DFT results

ZrSiC2 (space group R3m)
functional: MACE-MPA-0 (machine-learned potential)
lowest optical phonon at the zone centre (negative if imaginary): 38.55 cm⁻¹